First-principles data

[r²SCAN+rVV10] orthorhombic LiCuO2 in Imm2: cell volume = 84.56 Å³, number of atoms in the cell = 8, volume per atom = 10.57 Å³
[rMS-RPBEl] trigonal Cs2PtC2 in P-3m1: unit cell volume = 157.0 Å³, number of atoms in the cell = 5
[DFT-PBEsol] hexagonal Zr2S in P6_3/mmc: volume of the unit cell = 118.4 Å³, number of atoms in the cell = 6, volume per atom = 19.73 Å³
[DFT-PBEsol] Mg3Cd4S5Se2 in R3m: volume of the conventional unit cell (hexagonal axes, Z = 3) = 1040 Å³
[DFT (r2SCAN)] orthorhombic TlAgF5 in Immm: unit cell volume (14 atoms) = 240.8 Å³
[r²SCAN+rVV10] monoclinic Ba3ScP3 in P2_1/c: conventional cell volume (Z = 4) = 915.9 Å³
[hybrid DFT (HSE06)] trigonal Ga4N3P in P3m1: cell volume = 106.6 Å³, number of atoms in the cell = 8
[DFT-PBE] HfMoCN in R3m: unit cell volume (hexagonal axes) = 134.7 Å³, number of atoms in the cell = 12, volume per atom = 11.22 Å³
[TM] tetragonal mercury gallium selenide in P-42m: conventional cell volume (Z = 1) = 178.5 Å³, volume per atom = 25.50 Å³
[MACE-MPA-0 (machine-learned potential)] tetragonal MgMnBi2 in P4/nmm (remark: doubtful: it relaxed to a cell whose proportions differ from the given one's by over 8%): unit cell volume (Z = 2) = 198.4 Å³
[HSE06+D3] rhombohedral Cd4ZnSe5 in R3m: unit cell volume (hexagonal axes, 30 atoms) = 797.7 Å³, volume per atom = 26.59 Å³
[hybrid DFT (HSE06)] AgZnAlS3 in Cm: unit cell volume (Z = 2) = 251.2 Å³
[DFT (r2SCAN)] rhombohedral HfZr3Sb4 in R3: volume of the conventional unit cell (hexagonal axes) = 543.4 Å³, number of formula units Z = 3, volume per atom = 22.64 Å³
[DFT (r2SCAN)] monoclinic HfZr4N6 in C2/m: unit cell volume (22 atoms) = 281.4 Å³, volume per atom = 12.79 Å³
[DFT-PBEsol] monoclinic AgCuInGaSe2Te2 in C2: unit-cell volume (16 atoms) = 431.3 Å³
[PET-OMat-S (machine-learned potential)] NaCl-type tin antimonide: volume of the unit cell (Z = 4) = 236.0 Å³, volume per atom = 29.50 Å³
[DFT-PBEsol] ZrRhPdAg in Pmmm: unit cell volume (Z = 1) = 63.54 Å³
[DFT (r2SCAN)] orthorhombic Pt2Cu in Pnma: unit cell volume (12 atoms) = 170.5 Å³
[DFT-PBE] CoAg in P-6m2: volume of the unit cell = 29.23 Å³, number of atoms in the cell = 2
[MS-B86bl] tetragonal HfV3P2 in I4mm: unit cell volume = 167.6 Å³, number of formula units Z = 2, volume per atom = 13.97 Å³
[PBE+D3(BJ)] trigonal HgZnSTe in P3m1: cell volume V (4 atoms) = 107.7 Å³
[vdW-DF3-opt2] trigonal La2PBr2 in P-3m1: volume of the conventional unit cell (Z = 1) = 154.8 Å³
[DFT (r2SCAN)] multilayer Ti3C2 MXene: unit cell volume = 123.3 Å³, number of formula units Z = 2
[DFT (r2SCAN)] tetragonal Ba2GaAl4Ge3 in P-4m2: cell volume (Z = 1) = 229.9 Å³